Crystal & Symmetry & Theory & Result \\
\hline
AuMgF₇ & Imma & r2SCAN meta-GGA & volume of the conventional unit cell (36 atoms) 528.8 Å³; volume per atom 14.69 Å³ \\
Fe3(HPO4)(H2PO4)(OH)6 & Cm & r2SCAN+U+rVV10 & unit cell volume 513.0 Å³; number of atoms in the cell 56; volume per atom 9.160 Å³ \\
Zn₃LaGe & Cmcm & r2SCAN meta-GGA & unit cell volume (20 atoms) 384.0 Å³; volume per atom 19.20 Å³ \\
GaPt₂Sr₂Ge & P4mm & optB86b-vdW & cell volume V (Z = 1) 142.9 Å³ \\